{"formula": "V3S2Se3Te", "sg": "Cm", "xc": "optPBE-vdW", "conventional cell volume (Z = 2) [Å³]": 380.7}
{"formula": "MgCdZn3Te5", "sg": "R3m", "xc": "MACE-MPA-0+D3(BJ) (machine-learned potential)", "conventional cell volume (hexagonal axes) [Å³]": 922.8, "number of formula units Z": 3, "volume per atom [Å³]": 30.76}
{"formula": "La3Co", "sg": "Pnma", "xc": "r2SCAN", "conventional cell volume (16 atoms) [Å³]": 479.0}
{"formula": "BaAlGe", "sg": "I4_1md", "xc": "PET-OMat-S (machine-learned potential)", "conventional cell volume [Å³]": 342.5, "number of atoms in the cell": 12}
{"formula": "ordered Mg0.4Zn0.6Se0.8Te0.2", "sg": "Imm2", "xc": "vdW-DF-C09", "conventional cell volume [Å³]": 514.2, "number of atoms in the cell": 20, "volume per atom [Å³]": 25.71}
{"formula": "InAlAsBi", "sg": "Cm", "xc": "PET-OMat-S+D3(BJ) (machine-learned potential)", "conventional cell volume [Å³]": 242.3, "number of formula units Z": 2, "volume per atom [Å³]": 30.29}
{"formula": "CsP2O4N", "sg": "Pmn21", "xc": "r2SCAN", "conventional cell volume [Å³]": 280.3, "number of atoms in the cell": 16}
{"formula": "AuIn", "sg": "P-1", "xc": "PBEsol+D3(BJ)", "conventional cell volume [Å³]": 79.97, "number of atoms in the cell": 4}
{"formula": "C6H4ClNO2", "sg": "P1", "xc": "r2SCAN+D3(BJ)", "conventional cell volume [Å³]": 151.8, "number of atoms in the cell": 14, "volume per atom [Å³]": 10.85}
{"formula": "beta-potassium hexafluoroaluminate", "xc": "r2SCAN", "conventional cell volume [Å³]": 1508, "number of atoms in the cell": 100}
{"formula": "Ba2MgS2Br2", "sg": "I4/mmm", "xc": "r2SCAN", "conventional cell volume [Å³]": 412.2, "number of atoms in the cell": 14, "volume per atom [Å³]": 29.44}
{"formula": "Ru2Nb2C3", "sg": "P-1", "xc": "PET-OMat-S (machine-learned potential)", "conventional cell volume (7 atoms) [Å³]": 85.14}
{"formula": "Ta3Ru3AgAl", "sg": "Pmm2", "xc": "r2SCAN", "conventional cell volume [Å³]": 125.6, "number of formula units Z": 1}
{"formula": "InGaS2Te", "sg": "Imm2", "xc": "PBEsol", "conventional cell volume (Z = 4) [Å³]": 560.3}
{"formula": "HfZr2N3", "sg": "P-3m1", "xc": "PBE", "conventional cell volume [Å³]": 72.18, "number of formula units Z": 1}
{"formula": "NaAgO", "sg": "I4/mmm", "xc": "r2SCAN", "conventional cell volume (Z = 8) [Å³]": 407.0}